DFT results

Compound & Symmetry & Case & Method & Softest optical mode frequency at q = 0 (negative if unstable) [cm-1] \\
\hline
AlSCl & P3m1 & under uniaxial strain of +1% in the [1$\bar{1}$00] direction & rVV10 & 75.50 \\
Sc2CoIn & P4/mmm & -0.5% biaxial strain in the (100) plane & r²SCAN & 123.0 \\
LaCoPoO$_{6}$ & P312 & (0001)-plane biaxial strain: +4.5%, cell clamped out of plane & r²SCAN & 91.30 \\
Nb2TaC3 & Immm & - & HSE & 132.0 \\